First-principles data

We ran GGA-PBEsol on rock-salt cesium chloride (space group Fm-3m) and found that its cell volume V is 328.7 Å³ and its number of formula units Z is 4.
We ran PET-OMat-S (machine-learned potential) on La2NiVO6 (space group P4/mmm) and found that its cell volume (10 atoms) is 120.6 Å³.
We ran r²SCAN on RuMnAs (space group P-62m) and found that its cell volume V (9 atoms) is 132.8 Å³ and its volume per atom is 14.76 Å³.
We ran HSE on ordered In2Sb0.5As0.5Bi (space group I-4) and found that its unit cell volume is 557.3 Å³, its number of atoms in the cell is 16 and its volume per atom is 34.83 Å³.